First-principles data

Within r²SCAN, cubic Y2Ni6B [Fm-3m] is found to have an absorption of a small sphere in water (400 to 700 nm) of 14 μm²/μm³ and an absorption of a small sphere in water (700 to 1350 nm) of 4.5 μm²/μm³. Zn_Cu (q = 0) in hexagonal Mg2Cu3Zn [P63/mmc] (36-atom cell, from the pure elements) was studied in GGA-PBEsol, where its formation energy equals -0.2 eV. orthorhombic V3SiC [Cmcm] was studied in r²SCAN, where its density equals 5.59 g/cm³, its energy above competing phases equals 26 meV/atom, its cohesive energy equals 5.89 eV/atom and its states at Fermi level equals 0.58 per eV per atom. trigonal RbTlBiBr6 [P312] was studied in HSE06, where its computed least direct gap equals 0.87 eV and its computed band gap with spin-orbit coupling equals 0.70 eV.